First-principles data

At the r2SCAN+D4 level, ZrTe₄Se (#63) shows a total magnetic moment of 0.00 μB/formula unit.
At the LDA (VWN) level, Fe₂CoNi₂ (#166) (remark: another spin order may be lower) shows a total magnetic moment of 7.64 μB/formula unit.
According to r2SCAN+rVV10, Ba2PF (R-3m) has a total magnetic moment of 0.00 μB/formula unit.
At the GGA-PBEsol level, ThPo (#187) shows a total magnetic moment of 0.00 μB/formula unit.